Calculated properties

MgV$_2$O$_4$ (Cmcm, #63) / PBEsol+DMFT (remark: not the ground state) / electronic specific heat coefficient: 74.55 mJ/(mol K²)
Ta$_2$Ti$_2$Ru (I4/mmm, #139) / PBEsol+DMFT / electronic specific heat coefficient: 17.945 mJ/(mol K²)
V2Ru3 (I4/mmm) / PBEsol+DMFT / electronic specific heat coefficient: 11.590 mJ/(mol K²)
SrCo$_2$Ga$_2$ (I4/mmm, #139), (100) facet, 4.1 Å slab / PBEsol+DMFT / electronic specific heat coefficient: 48.605 mJ/(mol K²)
TaNbGa (Fmm2, #42) / PBEsol+DMFT / electronic specific heat coefficient: 6.765 mJ/(mol K²)
Mn$_2$MoN (R3m, #160), (11-20) biaxial strain, ε = +2% / PBEsol+DMFT / electronic specific heat coefficient: 26.468 mJ/(mol K²)
VMo$_3$N$_4$ (P-6m2, #187) / PBEsol+DMFT / electronic specific heat coefficient: 8.456 mJ/(mol K²)
Fe3Cu (P63/mmc) / PBEsol+DMFT / electronic specific heat coefficient: 122.84 mJ/(mol K²)
TaZrV$_2$N$_4$ (Pmm2, #25) / PBEsol+DMFT / electronic specific heat coefficient: 14.040 mJ/(mol K²)
ZrCoGa2 (Cmcm) / PBEsol+DMFT / electronic specific heat coefficient: 5.096 mJ/(mol K²)
RhPd$_5$ (P4/mmm, #123) / PBEsol+DMFT / electronic specific heat coefficient: 35.226 mJ/(mol K²)
HfRhAs, (10-10) film, about 11 Å thick (on the ordered crystal's own axes), with Zr for the outermost Hf / PBEsol+DMFT / electronic specific heat coefficient: 3.987 mJ/(mol K²)